[vdW-DF3-opt1] antifluorite dimagnesium carbide: volume of the conventional unit cell (Z = 4) = 158.9 Å³, volume per atom = 13.24 Å³